DFT results

At the r2SCAN meta-GGA level, hexagonal Mg-Zr compound Mg₃Zr₄ [P6₃/m] shows a hull distance of 54 meV atom⁻¹, a cohesive energy of 3.95 eV/atom, an electronic DOS g(EF) of 0.79 per eV per atom, a bare Sommerfeld coefficient of 13.09 mJ/(mol K²) and a calculated density of 4.58 g/cc.

According to r2SCAN meta-GGA, rhombohedral Y-Ni-Ir compound Y₂NiIr₃ [R3̄m] has a hull distance of 0.0 meV atom⁻¹, a cohesive energy of 6.50 eV/atom, an electronic DOS g(EF) of 0.65 per eV per atom, a bare Sommerfeld coefficient of 9.24 mJ/(mol K²), a calculated density of 13.16 g/cc and a formation energy E_f calculated with spin–orbit coupling (SOC) of -0.791 eV/atom.

According to r2SCAN meta-GGA, orthorhombic La-Au-In compound La₃Au₉In₂ [Immm] has a hull distance of 42 meV atom⁻¹, a cohesive energy of 4.07 eV/atom, an electronic DOS g(EF) of 0.44 per eV per atom, a bare Sommerfeld coefficient of 14.4 mJ/(mol K²), a calculated density of 12.76 g/cc and a formation energy E_f calculated with spin–orbit coupling (SOC) of -0.702 eV/atom.

According to r2SCAN meta-GGA, tetragonal Sc-Zr-Ru compound ScZr₄Ru₅ [P4/mmm] has a hull distance of 9 meV atom⁻¹, a cohesive energy of 6.55 eV/atom, an electronic DOS g(EF) of 0.26 per eV per atom, a bare Sommerfeld coefficient of 6.1 mJ/(mol K²) and a calculated density of 8.86 g/cc.

At the r2SCAN+rVV10 level, amorphous Hf51Al34Si15 oxide (remark: a learned potential made the glass) shows a vibrational entropy S_vib at 300 K of 2.04 k_B per atom and a zero-point vibrational energy (ZPVE) of 80.5 meV atom⁻¹.

According to DFT (PBEsol), CuAu-ordered copper indium telluride (CuInTe2) has a lowest optical phonon frequency at Γ (imaginary shown as negative) of 45.78 1/cm, an average linear CTE at 300 K of 7.943 ×10⁻⁶ K⁻¹, a Gruneisen gamma at 300 K of 0.904, a Cp at 300 K of 97.36 J/(mol K) and a S(298.15 K) of 173.28 J/(mol K). In the lab, CuInTe2 (I-42d) shows a standard entropy of 180.8 J/(mol K) (298 K, integrated from measured Cp, low-temperature calorimetry). In the lab, CuInTe2 (chalcopyrite, I-42d) shows a linear thermal expansion coefficient of 7.1 10⁻⁶/K (300 K).

At the r2SCAN meta-GGA level, rhombohedral Nb-Ir compound Nb₇Ir₆ [R3̄m] shows a hull distance of 31 meV atom⁻¹, a cohesive energy of 7.29 eV/atom, an electronic DOS g(EF) of 0.81 per eV per atom, a bare Sommerfeld coefficient of 25.0 mJ/(mol K²), a calculated density of 13.99 g/cc and a formation energy E_f calculated with spin–orbit coupling (SOC) of -0.552 eV/atom.

At the r2SCAN meta-GGA level, hexagonal Ca-Au compound Ca₅Au₃ [P6₃/mcm] shows a hull distance of 28 meV atom⁻¹, a cohesive energy of 3.27 eV/atom, an electronic DOS g(EF) of 0.60 per eV per atom, a bare Sommerfeld coefficient of 11.36 mJ/(mol K²), a calculated density of 5.90 g/cc and a formation energy E_f calculated with spin–orbit coupling (SOC) of -0.698 eV/atom.

According to DFT (PBEsol), rhombohedral Zr₂N (zirconium nitride) [R3̄m] has a lowest optical phonon frequency at Γ (imaginary shown as negative) of 162.6 1/cm, an average linear CTE at 300 K of 5.712 ×10⁻⁶ K⁻¹, a Gruneisen gamma at 300 K of 1.198, a Cp at 300 K of 64.65 J/(mol K) and a S(298.15 K) of 71.88 J/(mol K).

At the r2SCAN+rVV10 level, monoclinic InAsTe₃ [P2₁/m] shows a S_vib(50 K) of 45.5 J/(mol K), a S_vib(100 K) of 106.5 J/(mol K), a S_vib(200 K) of 184.5 J/(mol K), a S_vib(298 K) of 233.0 J/(mol K), a S_vib(600 K) of 319.0 J/(mol K) and a S_vib(1000 K) of 382.5 J/(mol K).

At the r2SCAN+rVV10 level, amorphous Sb9Te54Se37 (remark: a learned potential made the glass) shows a vibrational entropy S_vib at 300 K of 5.92 k_B per atom and a zero-point vibrational energy (ZPVE) of 18.7 meV atom⁻¹.

At the r2SCAN meta-GGA level, orthorhombic Fe₂Co₅Si (iron cobalt silicide) [Pbam] shows a hull distance of 91 meV atom⁻¹, a cohesive energy of 4.88 eV/atom, an electronic DOS g(EF) of 0.53 per eV per atom, a bare Sommerfeld coefficient of 10.08 mJ/(mol K²) and a calculated density of 8.21 g/cc.

At the r2SCAN meta-GGA level, Nd4Si3S12 [R3c] shows a Cv(50 K) of 110 J/(mol K), a Cv(100 K) of 238 J/(mol K), a Cv(200 K) of 363 J/(mol K), a Cv(298 K) of 414 J/(mol K), a Cv(600 K) of 456 J/(mol K) and a Cv(1000 K) of 467 J/(mol K).

At the PBEsol+DMFT level, cubic manganese (Mn) [Fm3̄m] shows a Sommerfeld coefficient γ of 6.240 mJ/(mol K²). Experiment gives Mn (cubic) a Sommerfeld coefficient of 14 mJ/(mol K²).

According to r2SCAN meta-GGA, LaZnZr2N4 [Cmcm] has a hull distance of 30 meV atom⁻¹, a cohesive energy of 5.97 eV/atom, an electronic DOS g(EF) of 0.17 per eV per atom, a bare Sommerfeld coefficient of 3.12 mJ/(mol K²) and a calculated density of 7.01 g/cc.

At the r2SCAN meta-GGA level, rhombohedral Ca-Ag-Al compound CaAgAl₂ [R3̄m] shows a hull distance of 1 meV atom⁻¹, a cohesive energy of 3.37 eV/atom, an electronic DOS g(EF) of 0.36 per eV per atom, a bare Sommerfeld coefficient of 3.44 mJ/(mol K²) and a calculated density of 4.16 g/cc.

At the PBEsol+DMFT level, Y2Fe2CSn2 [C2/m] shows a Sommerfeld coefficient γ of 15.043 mJ/(mol K²).

At the r2SCAN+rVV10 level, rhombohedral AgIn₃Sn₂Se₈ (silver indium tin selenide) [R3m] shows a hull distance of 52 meV atom⁻¹, a cohesive energy of 3.33 eV/atom, an electronic DOS g(EF) of 0.18 per eV per atom, a bare Sommerfeld coefficient of 6.0 mJ/(mol K²), a calculated density of 5.81 g/cc and a formation energy E_f calculated with spin–orbit coupling (SOC) of -0.493 eV/atom.

At the PBEsol+DMFT level, monoclinic Ti₂NbSiGe₅ [C2] (under 8 GPa) shows a Sommerfeld coefficient γ of 7.047 mJ/(mol K²).

According to r2SCAN meta-GGA, rhombohedral Ti₅Ga₂C₃ (titanium gallium carbide) [R3̄m] has a hull distance of 0.0 meV atom⁻¹, a cohesive energy of 6.09 eV/atom, an electronic DOS g(EF) of 0.29 per eV per atom, a bare Sommerfeld coefficient of 6.9 mJ/(mol K²) and a calculated density of 5.32 g/cc.

According to r2SCAN+U, Pa2NpO6 [P-3m1] has a hull distance of 0.0 meV atom⁻¹, an electronic DOS g(EF) of 0.31 per eV per atom, a bare Sommerfeld coefficient of 6.57 mJ/(mol K²), a calculated density of 10.63 g/cc and a DOS at EF with SOC of 0.45 per eV per atom.

At the r2SCAN+rVV10, harmonic level, Sn [I4/mmm] shows a ratio of upper to lower edge energy of the lowest-energy phonon gap with the r2SCAN meta-GGA (taken as 1 if gapless) of 1, a zero-point energy EZP from r2SCAN phonons of 17.7 meV atom⁻¹ and a lattice vibrational entropy (r2SCAN, T = 298 K) of 48.4 J/(mol K). In the lab, Sn (I41/amd) shows a standard entropy of 12.24 cal/(mol K) (298 K).

According to r2SCAN meta-GGA, Hf3Zn2 [P4/mmm] has a hull distance of 34 meV atom⁻¹, a cohesive energy of 4.59 eV/atom, an electronic DOS g(EF) of 0.50 per eV per atom, a bare Sommerfeld coefficient of 5.85 mJ/(mol K²), a calculated density of 11.87 g/cc and a formation energy E_f calculated with spin–orbit coupling (SOC) of -0.186 eV/atom.

At the r2SCAN meta-GGA level, orthorhombic BaCu₂AlS₄ (barium copper aluminum sulfide) [I222] shows a hull distance of 78 meV atom⁻¹, a cohesive energy of 4.27 eV/atom, an electronic DOS g(EF) of 0.11 per eV per atom, a bare Sommerfeld coefficient of 2.00 mJ/(mol K²) and a calculated density of 3.92 g/cc.

According to r2SCAN+rVV10, monoclinic Cr₃MoSe₈ (chromium molybdenum selenide) [Pm] has a S_vib(50 K) of 31 J/(mol K), a S_vib(100 K) of 113 J/(mol K), a S_vib(200 K) of 262 J/(mol K), a S_vib(298 K) of 367 J/(mol K), a S_vib(600 K) of 568 J/(mol K) and a S_vib(1000 K) of 719 J/(mol K).

At the r2SCAN meta-GGA level, monoclinic Ca-Rh-In compound Ca₂Rh₂In₃ [C2/m] shows a hull distance of 4 meV atom⁻¹, a cohesive energy of 3.80 eV/atom, an electronic DOS g(EF) of 0.42 per eV per atom, a bare Sommerfeld coefficient of 6.86 mJ/(mol K²) and a calculated density of 6.72 g/cc.

At the r2SCAN meta-GGA level, Ti2FeNiPt2Ga2 [P-4m2] shows a hull distance of 43 meV atom⁻¹, a cohesive energy of 5.14 eV/atom, an electronic DOS g(EF) of 0.48 per eV per atom, a bare Sommerfeld coefficient of 9.12 mJ/(mol K²), a calculated density of 11 g/cc and a formation energy E_f calculated with spin–orbit coupling (SOC) of -0.666 eV/atom.

According to r2SCAN meta-GGA, cubic Fe₁₃Ge₃ (iron germanide) [Pm3̄m] has a Cv(50 K) of 74 J/(mol K), a Cv(100 K) of 211 J/(mol K), a Cv(200 K) of 333 J/(mol K), a Cv(298 K) of 366 J/(mol K), a Cv(600 K) of 390 J/(mol K) and a Cv(1000 K) of 397 J/(mol K).

At the r2SCAN meta-GGA level, CaCo4P2 [P42/mnm] shows a hull distance of 94 meV atom⁻¹, a cohesive energy of 4.49 eV/atom, an electronic DOS g(EF) of 0.73 per eV per atom, a bare Sommerfeld coefficient of 12.04 mJ/(mol K²) and a calculated density of 6.34 g/cc.

According to r2SCAN meta-GGA, SrNi2Ga9 [P6/mmm] has a hull distance of 86 meV atom⁻¹, a cohesive energy of 3.36 eV/atom, an electronic DOS g(EF) of 0.34 per eV per atom, a bare Sommerfeld coefficient of 9.6 mJ/(mol K²) and a calculated density of 6.57 g/cc.

At the PBEsol+DMFT level, tetragonal YRhPO(100) [P4/nmm] (5.9 Å thick layer) shows a Sommerfeld coefficient γ of 5.932 mJ/(mol K²).

At the r2SCAN meta-GGA level, MnFe2Pd9 [P4/mmm] shows a hull distance of 1 meV atom⁻¹, a cohesive energy of 4.35 eV/atom, an electronic DOS g(EF) of 0.59 per eV per atom, a bare Sommerfeld coefficient of 16.7 mJ/(mol K²) and a calculated density of 10.72 g/cc.